Simulation summary

| Compound | Symmetry | System | Theory | Remark | Result |
|---|---|---|---|---|---|
| Ta2ZrP | Cmcm, no. 63 | - | r²SCAN | - | small-sphere absorption in water over the 400–700 nm range 12 μm²/μm³; small-sphere absorption in water over the 700–1350 nm range 4.4 μm²/μm³ |
| Ni2Zr4N | Fd-3m, no. 227 | - | r²SCAN | - | volumetric mass density 7.29 g/cc; energy relative to competing phases 37 meV atom⁻¹; cohesive energy per atom 6.09 eV atom⁻¹; electronic density of states at the Fermi level N(EF) 0.64 per eV per atom |
| TaLaBa2O6 | C2/m, no. 12 | F-for-O substitution (FO), site 4i at 0.27 0 0.2 | r2SCAN with HSE06 band edges | further charges may be stable | full width at half maximum of the emission band at 300 K for hole capture at charge 0 0.62 eV |
| Ru2BaGe2 | Fddd, no. 70 | +3% biaxial strain in the (010) plane | r²SCAN | - | cell volume per atom 22.4 Å³/atom |
| Sr2Ca3Si2N6 | C2/c | - | r2SCAN+U ΔSCF, scaled to measurement | - | est. first 4f-to-5d transition energy of Ce(III) in absorption 1.76 eV |
| Rh3Gd | R-3m, no. 166 | (11-26) surface plane | r²SCAN | - | surface energy per unit area 1.93 J/m2 |
| KLiYF5 (potassium lithium yttrium fluoride) | P2_1/c, no. 14 | - | r²SCAN | - | Fröhlich coupling constant α for electrons 4.21; Eb (electron polaron) 235 meV; electron-polaron mass m_pol 1.8 m0; average LO phonon energy 52 meV |
| Pt3Nb/amorphous ZrO2 interface | - | - | r2SCAN with HSE06 band edges | a learned potential made the glass; doubtful | p-type SBH 3.264 eV |